DFT results

We ran r2SCAN on recoil-free γ-ray resonance absorption by iridium-193 in tetragonal IrLaNiSn$_{2}$ [P4/nmm, no. 129] and found that its isomer shift against Ir metal (Ir) is -0.73 mm/s.
We ran TM on tetragonal Fe$_{2}$NiPt (100) [I-4m2, no. 119] (7.3 Å film) and found that its density of states within about 0.2 eV of the Fermi level is 0.835 states/eV per atom, its spin polarisation near the Fermi level is -56.15 % and its largest spin moment on one atom is 3.031 μB.
When orthorhombic Ba$_{2}$S$_{3}$Sr [Immm, no. 71] is calculated with r2SCAN+rVV10, the mean Bader basin volume (Ba) is 27.1 Å³, the mean Bader basin volume (Sr) is 19.9 Å³ and the mean Bader basin volume (S) is 37.0 Å³.
When a Sn-on-Tb antisite in Tb3CuSnS7 [P63, hexagonal] is calculated with r2SCAN with HSE06 band edges, the emission width at 300 K (electron capture at charge 0) is 0.33 eV.